triclinic Fe$_{8}$MgLi$_{16}$B$_{7}$O$_{32}$ [P1, #1] by DFT-HSE06 => unit-cell volume (64 atoms) 615.0 Å³
monoclinic SiSn [C2/c, #15] by MACE-MPA-0 (machine-learned potential) => unit-cell volume 434.2 Å³, number of formula units Z 8
rhombohedral S$_{24}$AsI$_{3}$ [R3m, #160] by DFT-r2SCAN => unit-cell volume (hexagonal axes, 84 atoms) 2513 Å³
Pb2TeSe [R-3m] by r2SCAN+rVV10 => unit-cell volume (hexagonal axes) 377.4 Å³, number of formula units Z 3
cubic KRbNaAs [F$\bar{4}$3m, #216] by SCAN => unit-cell volume 532.4 Å³, number of formula units Z 4
orthorhombic CGeSi [Imma, #74] by RPBE => unit-cell volume (Z = 4) 187.7 Å³, volume per atom 15.64 Å³
hexagonal lithium arsenide [P6/mmm, #191] by PBE+D3(BJ) => unit-cell volume (Z = 1) 83.19 Å³
rhombohedral MoLa$_{3}$O$_{6}$ [R$\bar{3}$, #148] by DFT-HSE06 (remark: not the ground state) => unit-cell volume (hexagonal axes) 975.5 Å³, number of formula units Z 6, volume per atom 16.26 Å³